Computed values

Formula  Symmetry  System  Method  Remark  Result
Ba5Nb2O10  Cmc21  -  r2SCAN  -  powder d 1.37 pm/V; largest d with pump and harmonic polarised alike 1.94 pm/V; Miller ratio 0.048 pm/V
Ag4AuAl  #65  -  r2SCAN  -  mean interband ε2 from 800 to 2500 nm 36
InAlO3  #160  -  r2SCAN  -  volume 11 Å³ per atom
Al2SbAs  #115  -  HSE06+SOC  -  undoped Seebeck coefficient (a, 600 K) -320 μV/K; undoped Seebeck coefficient (a, 900 K) -201 μV/K; undoped Seebeck coefficient (c, 600 K) -313 μV/K; undoped Seebeck coefficient (c, 900 K) -183 μV/K
β-AlGaO3/β-Ga2O3 on β-Al0.5Ga1.5O3(−201)  -  -  a dielectric-dependent hybrid+SOC  -  electron barrier from the first layer into the second -0.866 eV; calculated first layer's gap 6.225 eV; calculated second layer's gap 5.163 eV
InB3N4  #38  +1.5% biaxial (010) strain at constant perpendicular cell length  PBEsol  doubtful: two programs disagree under PBEsol  electron effective mass 0.87 electron masses
Ge3Te2Se  #12  -  r2SCAN+rVV10  -  volume 25 Å³ per atom
MgHgO2(01-12) surface  #166  -  r2SCAN+rVV10  -  surface semilocal electron affinity 3.76 eV; surface semilocal ionisation energy 6.08 eV
Mg2SiS4  #164  -2% [11-20] uniaxial strain  HSE06  -  electron effective mass 0.33 electron masses
Rb5InPb8  #166  -  r2SCAN shifted to the HSE06 gap+SOC  -  calculated onset above band gap 0.00 eV; onset of direct absorption at 10 per μm 0.65 eV; direct absorption at 589 nm 51 per μm; efficiency of an ideal solar cell 0.5 μm thick by direct absorption 13.2 %
4H-SiC  P63mc  S on C's site next to a vacancy of Si  HSE06  S_C–v_Si can rearrange into a lower defect; v_Si can rearrange into a lower defect  binding energy (positive if they attract) (S_C(+2) + v_Si(-1) → S_C–v_Si(+1)) 3.49 eV; binding energy (positive if they attract) (S_C(+2) + v_Si(-2) → S_C–v_Si(0)) 4.58 eV; binding energy (positive if they attract) (S_C(+1) + v_Si(-2) → S_C–v_Si(-1)) 5.34 eV; binding energy (positive if they attract) (S_C(+1) + v_Si(-3) → S_C–v_Si(-2)) 5.77 eV
Mg8CoGa2  #12  -  r2SCAN  -  quadrupole coupling size (Ga) 14.9 MHz; highest NQR line (Ga) 8.12 MHz
PdAg3Au8  #2  -  r2SCAN  -  formation energy -0.1 eV per atom
Ti5CuSb2  #140  -  r2SCAN  -  electrons per atom (filled shells, Ti 3d) 3.0; band centre from the Fermi level (filled shells, Ti 3d) -1.37 eV; electrons per atom (filled shells, Cu 3d) 9.6; band centre from the Fermi level (filled shells, Cu 3d) -3.38 eV; electrons per atom (filled shells, Sb 5s) 1.5; band centre from the Fermi level (filled shells, Sb 5s) -10.44 eV
orthorhombic copper(II) niobate  -  -  r2SCAN+U  the magnetic order is undecided  magnetic moment 0.1 μB per atom
single-layer ZrS2 on a Ru(0001) electrode  -  -  r2SCAN+rVV10  the sheet didn't stay whole  unrelaxed work of separation 2.39 J/m²; spacing 2.10 Å; work function of the contact 5.15 eV; change of vacuum level on adding the sheet 0.0889 eV
Cd2OS  #36  -  r2SCAN  -  electron Frohlich coupling 0.530; electron polaron binding 22 meV; electron polaron mass 0.13 m_e; hole Frohlich coupling 1.71; hole polaron binding 72 meV; hole polaron mass 1.3 m_e
Cu3Ag  C2/c  -  r2SCAN  -  resistivity times mean free path along worst axis 8.86 ×10⁻¹⁶ Ω m²
CaHfRh  #129  -  r2SCAN  -  wavelength (dip in reflectance) 520 nm; reflectance (dip in reflectance) 38 %
Ni4IrCu  #12  -  r2SCAN  metallic, and in good metals electrons carry most of the heat  bulk over shear modulus 2.31; longitudinal sound speed 5.48 km/s; transverse sound speed 2.87 km/s; mean sound speed 3.21 km/s; Debye temperature 425 K; minimum lattice thermal conductivity 1.2 W/(m K)
amorphous Si42Mg32Ta26 oxide  -  -  a learned potential  -  density 4.132 g/cm³; number density 73.198 atoms/nm³; mean coordination of the cations 4.686
Mg6AgGa  #139  -  r2SCAN  -  field gradient Vzz (Ag) 0.73 ×10²¹ V/m²; field gradient's asymmetry (Ag) 0.00; field gradient Vzz (Ga) -0.66 ×10²¹ V/m²; field gradient's asymmetry (Ga) 0.00; quadrupole coupling size (Ga) 2.74 MHz; highest NQR line (Ga) 1.37 MHz
Bi2Sb4Se3Te6  #8  2D sheet, 2-layer  PET-MAD-S 1.6+D3(BJ) (machine-learned potential)  -  cleavage energy 0.4 J/m²
Hf3ZrIr12  #123  -  r2SCAN  -  states at the Fermi level per eV per atom of its element (Hf 5d) 0.28; states at the Fermi level per eV per atom of its element (Zr 4d) 0.31; states at the Fermi level per eV per atom of its element (Ir 5d) 0.67
spinel Ni3O4(310) surface  -  -  r2SCAN  -  surface energy 1.5 J/m²
Ca3HfO5  #61  -  r2SCAN  -  magnetic moment 0.0 μB per atom
Cu2C3Se3  #2  -  r2SCAN  -  bulk modulus 46 GPa
TaRh2Zn  #139  -  r2SCAN  -  plasma frequency 4.24 eV; rms Fermi velocity 3.79 ×10⁵ m/s; resistivity times mean free path 11.5 ×10⁻¹⁶ Ω m²; lowest plasma frequency 2.26 eV; highest plasma frequency 4.94 eV; resistivity times mean free path along best axis 8.58 ×10⁻¹⁶ Ω m²
Tl5OCl2F  Cmc21  -  r2SCAN+rVV10  -  field gradient Vzz (O) -2.60 ×10²¹ V/m²; field gradient's asymmetry (O) 0.06; quadrupole coupling size (O) 1.61 MHz; highest NQR line (O) 0.482 MHz; field gradient Vzz (F) -1.60 ×10²¹ V/m²; field gradient's asymmetry (F) 0.01
YSc3Rh2  #26  -  r2SCAN  -  colour CIELAB (L*) 74; colour CIELAB (a*) 3; colour CIELAB (b*) -1; colour CIELAB (C*) 3
cubic Ge(110)/orthorhombic ScAlN2(010) [wurtzite (10-10)] interface, fit 2  -  -  r2SCAN+rVV10 with HSE06 band edges  -  valence offset (film less substrate) 1.87 eV; conduction offset (film less substrate) -1.67 eV
C23H22BrN3O3  #1  -  r2SCAN+rVV10  -  field gradient Vzz (Br) 73.2 ×10²¹ V/m²; field gradient's asymmetry (Br) 0.08; quadrupole coupling size (Br) 546 MHz; highest NQR line (Br) 274 MHz